{"compound": "Nb3Fe8In", "space_group": "P3m1", "method": "r²SCAN", "modulus of rigidity (G) [GPa]": 82.6, "tensile modulus [GPa]": 210, "Poisson's ratio": 0.27, "density [g cm⁻³]": 8.41, "incompressibility K [GPa]": 152, "elastic anisotropy (universal index)": 0.14}
{"compound": "W3MoS8", "space_group": "P-6m2", "method": "r²SCAN+rVV10", "modulus of rigidity (G) [GPa]": 42, "tensile modulus [GPa]": 103}
{"compound": "RbHoCdSe3", "space_group": "Cmcm", "method": "r²SCAN+rVV10", "modulus of rigidity (G) [GPa]": 18, "tensile modulus [GPa]": 44}
{"compound": "La2OS2", "space_group": "Pnma", "method": "r²SCAN", "modulus of rigidity (G) [GPa]": 29.1, "tensile modulus [GPa]": 75.8, "Poisson's ratio": 0.30, "density [g cm⁻³]": 5.09, "incompressibility K [GPa]": 60.3, "elastic anisotropy (universal index)": 0.49}
{"compound": "BaCa2Cl6", "space_group": "P-31m", "method": "r²SCAN+rVV10", "modulus of rigidity (G) [GPa]": 9, "tensile modulus [GPa]": 25}
{"compound": "Co5Ga", "space_group": "C2/m", "method": "r²SCAN", "modulus of rigidity (G) [GPa]": 73.4, "tensile modulus [GPa]": 195, "Poisson's ratio": 0.33, "density [g cm⁻³]": 8.92, "incompressibility K [GPa]": 188, "elastic anisotropy (universal index)": 3.5}
{"compound": "In2Ti5N3", "space_group": "R-3m", "method": "r²SCAN", "modulus of rigidity (G) [GPa]": 108, "tensile modulus [GPa]": 266, "Poisson's ratio": 0.23, "density [g cm⁻³]": 6.37, "incompressibility K [GPa]": 166, "elastic anisotropy (universal index)": 0.08}
{"compound": "Mg2SnSiP4", "space_group": "I-4", "method": "r²SCAN+rVV10", "modulus of rigidity (G) [GPa]": 33, "tensile modulus [GPa]": 85}